| Crystal | Space group | Functional | Result |
|---|---|---|---|
| Ni7Ge | Fm-3m | DFT (r2SCAN) | plasma frequency ωp 3.91 eV; Fermi velocity vF (rms) 2.67 ×10⁵ m/s; ρ0λ product 10.6 ×10⁻¹⁶ Ω m²; current spin polarisation P 23 % |
| Au4IrSc5 | P4/mmm | DFT (r2SCAN) | plasma frequency ωp 5.25 eV; Fermi velocity vF (rms) 5.73 ×10⁵ m/s; ρ0λ product 10.7 ×10⁻¹⁶ Ω m²; minimum plasma energy ħω_p 4.50 eV; maximum plasma frequency 5.59 eV; resistivity–mean free path product along the best axis 9.48 ×10⁻¹⁶ Ω m² |
| In2Ca2Sr2N | I4_1/amd | DFT (r2SCAN) | plasma frequency ωp 2.42 eV; Fermi velocity vF (rms) 3.76 ×10⁵ m/s; ρ0λ product 34.6 ×10⁻¹⁶ Ω m²; minimum plasma energy ħω_p 0.51 eV; maximum plasma frequency 2.94 eV; resistivity–mean free path product along the best axis 23.4 ×10⁻¹⁶ Ω m² |
| CoMnCrSi | F-43m | DFT (r2SCAN) | plasma frequency ωp 1.74 eV; Fermi velocity vF (rms) 2.03 ×10⁵ m/s; ρ0λ product 35.9 ×10⁻¹⁶ Ω m²; current spin polarisation P 100 % |
| Pt3CrSr2As4 | P-4m2 | DFT (r2SCAN) | plasma frequency ωp 2.64 eV; Fermi velocity vF (rms) 4.44 ×10⁵ m/s; ρ0λ product 34.5 ×10⁻¹⁶ Ω m²; minimum plasma energy ħω_p 1.91 eV; maximum plasma frequency 2.94 eV; resistivity–mean free path product along the best axis 27.9 ×10⁻¹⁶ Ω m² |
| MnRh2Ir | P4/mmm | DFT (r2SCAN) | plasma frequency ωp 5.01 eV; Fermi velocity vF (rms) 3.74 ×10⁵ m/s; ρ0λ product 7.97 ×10⁻¹⁶ Ω m²; minimum plasma energy ħω_p 4.57 eV; maximum plasma frequency 5.21 eV; resistivity–mean free path product along the best axis 7.48 ×10⁻¹⁶ Ω m² |
| LaAgSi | P63mc | DFT (r2SCAN) | plasma frequency ωp 1.87 eV; Fermi velocity vF (rms) 4.66 ×10⁵ m/s; ρ0λ product 72.9 ×10⁻¹⁶ Ω m²; minimum plasma energy ħω_p 0.96 eV; maximum plasma frequency 2.18 eV; resistivity–mean free path product along the best axis 55.6 ×10⁻¹⁶ Ω m² |
| Mg6La5Sr | Immm | DFT (r2SCAN) | plasma frequency ωp 2.35 eV; Fermi velocity vF (rms) 2.71 ×10⁵ m/s; ρ0λ product 27.1 ×10⁻¹⁶ Ω m²; minimum plasma energy ħω_p 2.23 eV; maximum plasma frequency 2.51 eV; resistivity–mean free path product along the best axis 22.7 ×10⁻¹⁶ Ω m² |
| Al7Ag | Fmmm | DFT (r2SCAN) | plasma frequency ωp 9.23 eV; Fermi velocity vF (rms) 12.0 ×10⁵ m/s; ρ0λ product 7.36 ×10⁻¹⁶ Ω m²; minimum plasma energy ħω_p 8.73 eV; maximum plasma frequency 10.08 eV; resistivity–mean free path product along the best axis 6.45 ×10⁻¹⁶ Ω m² |
| Zn5NiTi6 | Immm | DFT (r2SCAN) | plasma frequency ωp 1.55 eV; Fermi velocity vF (rms) 1.58 ×10⁵ m/s; ρ0λ product 36.5 ×10⁻¹⁶ Ω m²; minimum plasma energy ħω_p 1.38 eV; maximum plasma frequency 1.70 eV; resistivity–mean free path product along the best axis 31.7 ×10⁻¹⁶ Ω m² |
| Y2MgSn | P4/mmm | DFT (r2SCAN) | plasma frequency ωp 3.47 eV; Fermi velocity vF (rms) 4.63 ×10⁵ m/s; ρ0λ product 21.3 ×10⁻¹⁶ Ω m²; minimum plasma energy ħω_p 2.98 eV; maximum plasma frequency 3.69 eV; resistivity–mean free path product along the best axis 19.0 ×10⁻¹⁶ Ω m² |
| ScZr3Rh12 | P4/mmm | DFT (r2SCAN) | plasma frequency ωp 5.51 eV; Fermi velocity vF (rms) 4.59 ×10⁵ m/s; ρ0λ product 8.17 ×10⁻¹⁶ Ω m²; minimum plasma energy ħω_p 5.14 eV; maximum plasma frequency 5.68 eV; resistivity–mean free path product along the best axis 7.53 ×10⁻¹⁶ Ω m² |
| AuNi3Y4 | Pmm2 | DFT (r2SCAN) | plasma frequency ωp 4.00 eV; Fermi velocity vF (rms) 4.41 ×10⁵ m/s; ρ0λ product 14.4 ×10⁻¹⁶ Ω m²; minimum plasma energy ħω_p 2.47 eV; maximum plasma frequency 4.84 eV; resistivity–mean free path product along the best axis 10.1 ×10⁻¹⁶ Ω m² |
| Cu5Pt6W | Cmmm | DFT (r2SCAN) | plasma frequency ωp 4.25 eV; Fermi velocity vF (rms) 4.47 ×10⁵ m/s; ρ0λ product 13.8 ×10⁻¹⁶ Ω m²; minimum plasma energy ħω_p 3.76 eV; maximum plasma frequency 4.57 eV; resistivity–mean free path product along the best axis 11.9 ×10⁻¹⁶ Ω m² |
| La2Pt4SnSb3 | P-4m2 | DFT (r2SCAN) | plasma frequency ωp 3.96 eV; Fermi velocity vF (rms) 5.68 ×10⁵ m/s; ρ0λ product 19.6 ×10⁻¹⁶ Ω m²; minimum plasma energy ħω_p 2.88 eV; maximum plasma frequency 4.40 eV; resistivity–mean free path product along the best axis 16.5 ×10⁻¹⁶ Ω m² |
| GaAg2Ca | Pnma | DFT (r2SCAN) | plasma frequency ωp 2.87 eV; Fermi velocity vF (rms) 4.55 ×10⁵ m/s; ρ0λ product 29.6 ×10⁻¹⁶ Ω m²; minimum plasma energy ħω_p 2.09 eV; maximum plasma frequency 3.54 eV; resistivity–mean free path product along the best axis 20.4 ×10⁻¹⁶ Ω m² |